Calculated properties

Sr<sub>3</sub>VSnO<sub>7</sub> (strontium vanadium tin oxide) (I4mm); r2SCAN; total spin moment 0.00 μB/formula unit
TlVO<sub>3</sub> (thallium vanadium oxide) (Pbcm); r2SCAN+U; total spin moment 0.00 μB per formula unit
PbZrO<sub>4</sub> (lead zirconium oxide) (I4<sub>1</sub>/a); r2SCAN; magnetic moment per formula unit 0.00 μB
RbFePdF<sub>6</sub> (rubidium iron palladium fluoride) (P4<sub>2</sub>/mmc); r2SCAN+U; total spin moment per formula unit 0.00 μB